Task: estimate the r2SCAN+U+rVV10 result for CrSn2F6 (P-1, no. 2).
Answer: ⟨μ_spin(Cr)⟩ including induced moments 4 μB

Q: What does WC give for rock-salt TaC (Fm-3m)?
A: The elastic stiffness c44 is 183.4 GPa, the Poisson's ratio νH in the Hill approximation is 0.227, the polycrystalline longitudinal sound velocity is 6.687 km/s, the transverse elastic wave velocity in the polycrystal is 3.974 km/s and the Debye characteristic temperature from elastic data is 589.1 K.
Experiment gives it a C44 of 190 GPa (B1, single crystal, neutron data), a Poisson's ratio of 0.24 (face centered cubic) and a Debye temperature of 572 K (NaCl type, from elastic constants).